Computed values

cubic Ir2La (Fd-3m) / r2SCAN / volume of the unit cell (24 atoms) 457.0 Å³
orthorhombic Cr2S2ClI (Pmm2) / vdW-DF-C09 / volume of the unit cell 132.0 Å³ / number of formula units Z 1
BaCa (P-3m1) / PBEsol / volume of the unit cell 193.4 Å³ / number of formula units Z 2
Ni2PI (P-6m2) / PET-OMat-S (machine-learned potential) / volume of the unit cell 67.08 Å³ / number of atoms in the cell 4 / volume per atom 16.77 Å³
triclinic ordered GaSe0.75S1.25 (P1) / r2SCAN / volume of the unit cell (12 atoms) 289.4 Å³ / volume per atom 24.11 Å³
monoclinic Mo2W3 (C2/m) / PBEsol / volume of the unit cell 155.5 Å³ / number of formula units Z 2 / volume per atom 15.55 Å³
cubic SnCaF6 (Fm-3m) / PBEsol+D3(BJ)-ATM / volume of the unit cell 591.9 Å³ / number of formula units Z 4
NaFeN2 (I-42d) / r2SCAN / volume of the unit cell 196.8 Å³ / number of atoms in the cell 16
AuAlS2 (P63/mmc) / PBEsol+D3 / volume of the unit cell (Z = 2) 149.2 Å³ / volume per atom 18.65 Å³
orthorhombic AgCuLa2Sr2O8 (Amm2) / PBEsol / volume of the unit cell 381.8 Å³ / number of formula units Z 2
CuInAg (P21/m) / MACE-MPA-0 (machine-learned potential) / volume of the unit cell 104.7 Å³ / number of formula units Z 2
SnSiO4 (Cmmm) / PBEsol / volume of the unit cell 119.4 Å³ / number of atoms in the cell 12
ScZrRuCo (P4mm) / PBEsol / volume of the unit cell (Z = 1) 63.18 Å³
WSTe (R3m) / PET-MAD-S 1.6+D3(BJ) (machine-learned potential) / volume of the unit cell (hexagonal axes) 385.4 Å³ / number of atoms in the cell 18 / volume per atom 21.41 Å³
CaPb2SnTeS3 (Pm) / r2SCAN / volume of the unit cell (Z = 1) 223.3 Å³
hexagonal-diamond Ge / r2SCAN / volume of the unit cell 91.30 Å³ / number of atoms in the cell 4 / volume per atom 22.82 Å³